Computed values

Calculations on Hg (#191) with r²SCAN yield a Fermi-level DOS including spin-orbit effects of 0.16 per eV per atom.